Calculated properties

Formula & Symmetry & Functional & Remark & Result \\
\hline
triclinic V2O5 & P-1, no. 2 & PET-MAD-S 1.6 (machine-learned potential) & - & cell volume V (14 atoms) 184.4 Å³ \\
Ta3Co2Cu & P-3m1 & EAM (force field) & - & unit cell volume 84.58 Å³; number of formula units Z 1 \\
triclinic C32H30Mn2N2O10 & P-1, no. 2 & r²SCAN+rVV10 & - & unit cell volume (Z = 1) 707.6 Å³ \\
orthorhombic PbCsBr3 & Amm2, no. 38 & LDA & - & cell volume 739.2 Å³; number of atoms in the cell 20; volume per atom 36.96 Å³ \\
wurtzite CdO & P6_3mc, no. 186 & PBEsol+D3 & - & unit cell volume (4 atoms) 64.55 Å³ \\
monoclinic PbIn2GeTe2 & Cm, no. 8 & optPBE-vdW & - & volume of the conventional unit cell 441.8 Å³; number of atoms in the cell 12 \\
In4Se5 & P-3m1 & r²SCAN & - & unit cell volume (Z = 1) 233.2 Å³ \\
TaNbW4 & P-1 & PET-OMAD-S (machine-learned potential) & - & cell volume V 195.3 Å³; number of formula units Z 2; volume per atom 16.27 Å³ \\
triclinic CdBaSe2O8 & P-1, no. 2 & MACE-MPA-0 (machine-learned potential) & - & unit cell volume (12 atoms) 186.6 Å³ \\
MgAl2GeO6 & R3 & MACE-MPA-0 (machine-learned potential) & - & unit cell volume (hexagonal axes) 280.1 Å³; number of formula units Z 3 \\
ZrSeF2 & P-1 & r²SCAN+rVV10 & - & volume of the unit cell 1354 Å³; number of formula units Z 20; volume per atom 16.93 Å³ \\
tetragonal GaIn2AlN4 & P-42m, no. 111 & PET-OMat-S (machine-learned potential) & - & unit-cell volume 107.7 Å³; number of formula units Z 1; volume per atom 13.46 Å³ \\
spinel MnLu2S4 & - & r²SCAN & - & cell volume 1295 Å³; number of formula units Z 8 \\
rhombohedral AlIn4Sb5 & R3m, no. 160 & PET-OMat-S (machine-learned potential) & - & unit-cell volume (hexagonal axes) 1057 Å³; number of atoms in the cell 30 \\
rhombohedral Al4NiCoRh2 & R-3m, no. 166 & r²SCAN & - & unit cell volume (hexagonal axes, 24 atoms) 299.3 Å³ \\
orthorhombic TiAg2Te3 & Cmc2_1, no. 36 & SevenNet-0 (machine-learned potential) & - & unit-cell volume (24 atoms) 783.5 Å³ \\
tetragonal Cu3MoTi4 & P4/mmm, no. 123 & GGA-PBEsol & - & unit cell volume (Z = 1) 115.1 Å³ \\
Hg7S4Te3 & R3m & PET-OMat-S (machine-learned potential) & - & unit cell volume (hexagonal axes) 1305 Å³; number of formula units Z 3 \\
triclinic Pd4Se4Te3S & P1, no. 1 & GGA-PBEsol & - & unit-cell volume 248.8 Å³; number of formula units Z 1 \\
orthorhombic Al2Ga2InP5 & C222_1, no. 20 & GGA-PBEsol & doubtful: it relaxed to a cell whose proportions differ from the given one's by over 8% & cell volume V (40 atoms) 847.8 Å³ \\
trigonal MoWSi4C6 & P3m1, no. 156 & HSE12s & - & cell volume 132.1 Å³; number of formula units Z 1; volume per atom 11.01 Å³ \\
tetragonal Hf2LaKO6 & P4/mmm, no. 123 & SevenNet-0 (machine-learned potential) & - & cell volume V (Z = 1) 140.5 Å³ \\
YCrI6 & C2 & r²SCAN+U+rVV10 & - & cell volume 617.3 Å³; number of atoms in the cell 16; volume per atom 38.58 Å³ \\
body-centered cubic Li & - & GGA-PBE & - & cell volume (2 atoms) 40.46 Å³; volume per atom 20.23 Å³ \\